At the r²SCAN+rVV10 level, Ba2ZnSe3 [No. 62] shows a mean atomic volume of 29.5 A^3/atom.
According to r²SCAN, HfCuZn2 [No. 63] has a D(EF) with spin-orbit interaction of 0.43 per eV per atom and a cohesive energy with SOC of 3.44 eV/atom.
At the r²SCAN level, Sc3Rh2PtGa3 [No. 189] shows an intensity reflection coefficient at 450 nm of 50 %, an intensity reflection coefficient at 550 nm of 50 %, an intensity reflection coefficient at 633 nm of 44 % and an intensity reflection coefficient at 650 nm of 44 %.
At the r²SCAN+rVV10 level, a TiN(100)/CuAl2(110) junction, lattice match 4 shows a work of separation of 1.38 J/m2, a shortest nearest-neighbour distance across the interface of 2.00 Å and a contact potential difference (CPD) of -1.66 eV.